Formula  Space group  Method  Result
Rb4LiSn8TeBr19  No. 3  HSEsol  unit-cell volume (Z = 1) 1041 Å³
MgPt2Ga2Ge  No. 115  r²SCAN  volume of the unit cell 107.3 Å³; number of formula units Z 1
rock salt boron monophosphide  -  GGA-PBEsol  unit-cell volume (Z = 4) 79.22 Å³; volume per atom 9.902 Å³
Ba5Al2Ge7  No. 12  r²SCAN  unit cell volume (Z = 4) 1632 Å³; volume per atom 29.15 Å³
RuSeS  No. 198  r²SCAN  conventional cell volume (12 atoms) 195.5 Å³
La2CoTi3O10  No. 119  SevenNet-0 (machine-learned potential)  unit-cell volume (32 atoms) 401.7 Å³; volume per atom 12.55 Å³
gadolinium orthotantalate (GdTaO4)  No. 13  r²SCAN  unit cell volume (Z = 2) 151.6 Å³
petedunnite (CaZnSi2O6)  -  HSEsol  unit cell volume 435.6 Å³; number of formula units Z 4
Ga3BNP3  No. 8  r2SCAN+SOC  cell volume 252.9 Å³; number of atoms in the cell 16
MgPbZn4S6  No. 160  DFT-LDA  unit-cell volume (hexagonal axes) 756.6 Å³; number of formula units Z 3
WMoO6  P-1  r2SCAN+U+rVV10  unit cell volume (16 atoms) 202.2 Å³
Ba2Pb  No. 225  GGA-PBE  unit-cell volume (Z = 4) 618.7 Å³